First-principles data

Calculations on aluminum sulfide (Al$_{2}$S$_{3}$) (R-3c, rhombohedral) with PBEsol yield a conventional cell volume (hexagonal axes, 30 atoms) of 513.6 Å³.

Calculations on hafnium tin oxide (HfSnO$_{4}$) (P-4m2, tetragonal) with MACE-MPA-0 (machine-learned potential) yield a conventional cell volume of 69.04 Å³, a number of atoms in the cell of 6 and a volume per atom of 11.51 Å³.